First-principles data

Task: estimate the DFT-r2SCAN result for AlSb2O6 (P321).
Answer: calculated band gap in the presence of spin-orbit coupling 0.00 eV

Q: What does DFT-r2SCAN give for La₃Au₄Zn₄ (Immm)?
A: The calculated band gap in the presence of spin-orbit coupling is 0.00 eV.

Q: What does DFT-HSE06 give for Ba2SrBi6Ta6O27 (Immm)?
A: The calculated band gap in the presence of spin-orbit coupling is 3.12 eV.